DFT results

| formula | symmetry | system | functional | remark | result |
|---|---|---|---|---|---|
| HfTiZn2 | P4mm, #99 | - | PET-MAD-S 1.6 (machine-learned potential) | - | lowest zone-center optical phonon frequency (negative if imaginary) 110.3 1/cm |
| In3AlS6 | Cm, #8 | at 6 GPa | r2SCAN+D3(BJ) | - | lowest zone-center optical phonon frequency (negative if imaginary) 21.93 1/cm |
| ScAuTe2 | R-3m, #166 | - | PBEsol | - | lowest zone-center optical phonon frequency (negative if imaginary) 43.21 1/cm |
| SrZnSb | C2/m | - | PBEsol | - | lowest zone-center optical phonon frequency (negative if imaginary) 74.89 1/cm |
| MgMnNi4Au2N2 | I4/mmm, #139 | -3% biaxial strain in the (100) plane | PBEsol | not the ground state | lowest zone-center optical phonon frequency (negative if imaginary) 55.54 1/cm |
| Cu2SnS3 | Imm2, #44 | at 12 GPa | HSE06 | - | lowest zone-center optical phonon frequency (negative if imaginary) 46.06 1/cm |
| TiGeO4 | I-4m2, #119 | -3.6% biaxial strain in the (110) plane, other dimensions held | PBEsol | - | lowest zone-center optical phonon frequency (negative if imaginary) 183.3 1/cm; mean electronic dielectric constant ε_∞ 5.205; directionally averaged long-wavelength refractive index 2.281 |
| SrRhGeSi2 | I4mm | - | PBEsol | - | lowest zone-center optical phonon frequency (negative if imaginary) 119.8 1/cm; phonon-limited in-plane resistivity ρ_ab at 300 K 32.88 μΩ·cm; e-ph resistivity at 300 K (I ∥ c) 27.45 μΩ·cm; dimensionless electron–phonon coupling λ_el-ph 0.490; mean free path l_e of conduction electrons at 300 K 6.569 nm |
| ZnHfN2 | I4_1/amd, #141 | - | PBEsol | - | lowest zone-center optical phonon frequency (negative if imaginary) -91.66 1/cm; mean electronic dielectric constant ε_∞ 9.560; directionally averaged long-wavelength refractive index 3.092 |
| LaHSe2 | P21/m | - | PBEsol | - | lowest zone-center optical phonon frequency (negative if imaginary) -132.2 1/cm; mean electronic dielectric constant ε_∞ 6.676; directionally averaged long-wavelength refractive index 2.584 |
| Sn4S3Se3Te2 | P3m1, #156 | - | rVV10 | - | lowest zone-center optical phonon frequency (negative if imaginary) 16.00 1/cm |
| Sr2ScO3Cl | P4/nmm, #129 | +3% uniaxial strain along [110], other dimensions held | r2SCAN | - | lowest zone-center optical phonon frequency (negative if imaginary) 21.32 1/cm; mean electronic dielectric constant ε_∞ 3.534; directionally averaged long-wavelength refractive index 1.880 |
| WSn2O6 | P4_2/mnm, #136 | - | PET-OMat-S (machine-learned potential) | - | lowest zone-center optical phonon frequency (negative if imaginary) 94.36 1/cm |
| MnC18N5H16O4 | P-1, #2 | +3% uniaxial strain along [001] | r2SCAN+rVV10 | - | lowest zone-center optical phonon frequency (negative if imaginary) 43.11 1/cm |
| Mo2Si3C5 | R3m, #160 | -1% uniaxial strain along [0001] | SevenNet-l3i5 (machine-learned potential) | - | lowest zone-center optical phonon frequency (negative if imaginary) 59.84 1/cm |
| SrVZnF6 | P312, #149 | - | PBEsol | - | lowest zone-center optical phonon frequency (negative if imaginary) 91.30 1/cm |
| LaCN2Br | P2_1/m, #11 | - | PBEsol | - | lowest zone-center optical phonon frequency (negative if imaginary) 76.56 1/cm; mean electronic dielectric constant ε_∞ 5.285; directionally averaged long-wavelength refractive index 2.299 |
| K2NaBi | P6_3/mmc, #194 | -2% biaxial strain in the (0001) plane | PBEsol | - | lowest zone-center optical phonon frequency (negative if imaginary) 32.45 1/cm |
| LaN2 | I4/mmm, #139 | - | PBEsol | - | lowest zone-center optical phonon frequency (negative if imaginary) 97.68 1/cm |
| RbCaSbI6 | P312, #149 | +1.5% biaxial strain in the (0001) plane | r2SCAN | - | lowest zone-center optical phonon frequency (negative if imaginary) 15.90 1/cm |
| Na2PH | I4mm | - | PBEsol | doubtful | lowest zone-center optical phonon frequency (negative if imaginary) 135.2 1/cm |
| Al6As5Sb | P-4m2, #115 | - | PBEsol | - | lowest zone-center optical phonon frequency (negative if imaginary) 53.21 1/cm |
| Ti2Sn | P6_3/mmc, #194 | - | HSE06 | - | lowest zone-center optical phonon frequency (negative if imaginary) 84.77 1/cm |
| YInMn2O7 | Imma, #74 | - | PET-OMat-S (machine-learned potential) | - | lowest zone-center optical phonon frequency (negative if imaginary) 46.67 1/cm |
| InGa3Te2Se2 | R3m | -0.5% biaxial strain in the (0001) plane | rVV10 | - | lowest zone-center optical phonon frequency (negative if imaginary) 19.30 1/cm |
| Zr2Ta2SiGe | Imma, #74 | +1% biaxial strain in the (001) plane | PBEsol | - | lowest zone-center optical phonon frequency (negative if imaginary) 60.88 1/cm |
| Mo4Rh3Pt | Fmm2 | - | PBEsol | - | lowest zone-center optical phonon frequency (negative if imaginary) 104.1 1/cm; dimensionless electron–phonon coupling λ_el-ph 0.375; mean free path l_e of conduction electrons at 300 K 8.226 nm |
| NaYO2 | P6_3/mmc, #194 | -2% uniaxial strain along [11-20] | r2SCAN | - | lowest zone-center optical phonon frequency (negative if imaginary) 34.61 1/cm; mean electronic dielectric constant ε_∞ 3.333; directionally averaged long-wavelength refractive index 1.826 |
| Ga5N4Sb | R3m | - | PBEsol | - | lowest zone-center optical phonon frequency (negative if imaginary) 30.85 1/cm |
| γ-GaSe | R3m, #160 | +0.8% uniaxial strain along [11-20] | r2SCAN+D3(BJ) | - | lowest zone-center optical phonon frequency (negative if imaginary) 59.24 1/cm |
| Ti4SnGeAs2Te4 | I-42m, #121 | at 4.5 GPa | rVV10 | - | lowest zone-center optical phonon frequency (negative if imaginary) 66.59 1/cm |
| HgZn2CdSSe3 | Cm, #8 | +0.75% biaxial strain in the (001) plane | HSE06 | - | lowest zone-center optical phonon frequency (negative if imaginary) 31.35 1/cm |